Calculated properties

formula	space group	case	method	remark	result
LiNa$_{2}$AgO$_{2}$	I4/mmm	-	HSE	-	calculated bandgap 3.25 eV
KLaNb$_{2}$O$_{6}$	I$\bar{4}$2m	-	vdW-DF-C09	-	formation energy -3.05 eV atom⁻¹
Y7Co2S2	Imm2	-	r²SCAN	-	relative change in magnetic moment per unit volumetric strain, (dM/M)/(dV/V) 1.58
alpha-yttrium fluorosulfide	-	-	r²SCAN	without LO-TO splitting	highest Γ-point phonon frequency 367 1/cm
Li$_{5}$AgS$_{3}$	C2/c	-	r²SCAN	-	effective electron mass at 8° to the c direction 0.31 m₀; electron effective mass perpendicular to that direction 0.40 m₀
Sc$_{4}$InGaN$_{2}$	P$\bar{6}$m2	-	r²SCAN	-	DOS within ~0.2 eV of E$_{F}$ 0.500 states/eV per atom
C$_{15}$H$_{11}$N$_{3}$O$_{4}$S	P2$_{1}$	-	r²SCAN+rVV10 shifted to the HSE06 gap	-	index of refraction at 589 nm along a principal axis tilted 26° from a 1.89; refractive index along the b axis at 589 nm 2.07; refractive index at 589 nm at 16° to the c axis 2.11
Ti$_{2}$TaMo$_{6}$	C2/m	-	vdW-DF2	doubtful: it includes the strain energy of another functional's geometry	formation energy -0.03 eV atom⁻¹
zinc oxide (ZnO)	P6$_{3}$mc	-	r²SCAN+SOC	The undoped crystal's own electrons and holes change the coefficient by 10 μV/K or more up to 10¹⁸ per cm³ at 900 K, and the second set's often at heavier doping and lower temperature too. Those values hang on the gap, and on giving electrons and holes the same relaxation time. r2SCAN usually makes a gap too narrow	Seebeck coefficient α at 600 K without doping -814 μV K⁻¹; Seebeck coefficient α at 900 K without doping -539 μV K⁻¹
Rb2LiAuH6	I4/mmm	+0.5% uniaxial strain along [100]	HSE	-	calculated direct gap E$_{g}$,dir 3.859 eV
Zn$_{2}$V$_{3}$O$_{8}$	P1	-	HSE	-	electronic part of the relative permittivity (ε$_{el}$) 4.84; index of refraction (n) 2.20; refractive index anisotropy (Δn) 0.386; sub-bandgap reflectance 0.141; α$_{e}$ 18.9 Å³ per formula unit
cadmium gallate (CdGa$_{2}$O$_{4}$)	R3m	-	SevenNet-0 (machine-learned potential)	-	Hill shear modulus 32.36 GPa; VRH Young's modulus 90.75 GPa; elastic tensor component C$_{11}$ 227.8 GPa; elastic tensor component C$_{12}$ 124.7 GPa; elastic tensor component C$_{13}$ 108.5 GPa; elastic tensor component C$_{33}$ 253.3 GPa
BaCuTeF	P4/nmm	electrons	r²SCAN+SOC	-	Seebeck coefficient at room temperature and a carrier concentration of 1e+18 cm⁻³ -387 μV K⁻¹; Seebeck coefficient at room temperature and a carrier concentration of 1e+19 cm⁻³ -198 μV K⁻¹; Seebeck coefficient at room temperature and a carrier concentration of 1e+20 cm⁻³ -63 μV K⁻¹
KHgMnBr$_{6}$	P$\bar{3}$1c	-	r²SCAN+U+rVV10	-	transport spin polarization 100 %
CeH2I3	P-1	-	r²SCAN+rVV10 shifted to the HSE06 gap	-	optical absorption edge at 1 μm⁻¹ (direct transitions only) 2.87 eV; calculated E$_{onset}$ − E$_{g}$ 0.09 eV; optical absorption edge at 10 μm⁻¹ (direct transitions only) 4.73 eV; direct contribution to the absorption coefficient at 589 nm 0.00 per μm; η$_{max}$ of an ideal 0.5 μm thick solar cell (direct transitions only) 3.7 %
sodium antimonide (0001) with a zirconium nitride (100) overlayer	-	-	r²SCAN+rVV10 with HSE06 band edges	this method failed a lab check: a barrier's change between two metals on one substrate	Schottky barrier Φ$_{n}$ -0.46 eV; Schottky barrier Φ$_{p}$ 1.35 eV
FeCo$_{2}$Al$_{4}$	I4/mmm	neutral Co-on-Al antisite defect (Co$_\text{Al}$), supercell of 28 atoms	DFT-LDA	-	DOS within ~0.4 eV of E$_{F}$ 0.639 states/eV per atom; spin polarization near the Fermi level -15.08 %; net magnetic moment of the simulation cell (spin only) 2.325 μ_B; largest local spin magnetic moment μ$_{spin}$ 1.472 μ_B
TiPt3Zn2	P-3m1	-	r²SCAN	-	reflection dip wavelength λ$_{dip}$ 470 nm; reflectance R(λ$_{dip}$) 41 %
Sc$_{5}$Pt$_{4}$Zn	P4/mmm	-	r²SCAN	-	K$_{0}$ 132 GPa
LuWO$_{4}$	P2/c	at 10 GPa	r²SCAN	-	lowest optical phonon frequency at Γ (imaginary shown as negative) 101.9 1/cm
PdFe$_{2}$CoNi	P4mm	-	PET-OMat-S (machine-learned potential)	-	average volume per atom 12.3 Å³/atom
AgCu$_{6}$In	P$\bar{6}$m2	-	PET-OMat-S (machine-learned potential)	without LO-TO splitting	highest Γ-point phonon frequency 215 1/cm
platinum(111) deposited on rubidium chloride (100)	-	-	r²SCAN+rVV10	this method failed a lab check: work of separation	W$_{sep}$ 0.519 J m⁻²
Ca$_{2}$Au$_{4}$Zn$_{3}$Al	P$\bar{4}$m2	-	r²SCAN	metallic, and in good metals electrons carry most of the heat	B/G ratio 7.89; longitudinal wave speed c$_{L}$ 3.18 km/s; v$_{t}$ 1.05 km/s; Debye velocity 1.19 km/s; Θ$_{D}$ 131 K; minimal lattice thermal conductivity (k$_{min}$) 0.40 W/m-K
Hf$_{6}$NbAl$_{5}$	Cmmm	-	r²SCAN	-	plasma frequency 2.64 eV; r.m.s. Fermi speed 3.00 ×10⁵ m/s; product of resistivity and mean free path 22.4 ×10⁻¹⁶ Ω m²; smallest intraband plasma frequency 2.39 eV; max. plasma freq. 2.85 eV; resistivity–mean free path product along the best axis 19.6 ×10⁻¹⁶ Ω m²
BiAsO4	P21/c	-	an optimally tuned hybrid with spin-orbit coupling	-	calculated bandgap 4.92 eV
HgZnSeS	R3m	electrons	HSE06+SOC	-	Seebeck coefficient at 900 K and a carrier concentration of 1e+18 cm⁻³ -360 μV K⁻¹; Seebeck coefficient at 900 K and a carrier concentration of 1e+19 cm⁻³ -178 μV K⁻¹
AuInS$_{2}$	P6$_{3}$/mmc	-	r²SCAN	-	average volume per atom 23.8 Å³/atom
crystalline V$_{3}$TiN$_{4}$/a-ZrO$_{2}$, with 7 interfacial O atoms per nm²	-	-	r²SCAN with HSE06 band edges	a learned potential made the glass; doubtful	Schottky barrier Φ$_{p}$ 3.733 eV
Ba$_{2}$CmReO$_{6}$	Fm$\bar{3}$m	-	r²SCAN	-	highest zero-field quadrupole resonance frequency of the O nuclei 0.371 MHz
nitrosonium hexafluorophosphate ((NO)(PF$_{6}$))	R3	(12$\bar{3}$2) face	r²SCAN+rVV10	perhaps lowered by a distortion	surface energy σ 0.19 J m⁻²
silver(I) arsenate (Ag$_{3}$AsO$_{4}$)	P$\bar{4}$3n	(100) face, terminated by a half layer of Ag, with 2 O beneath	r²SCAN	-	outward displacement of the outermost Ag atoms relative to the slab centre -0.58 Å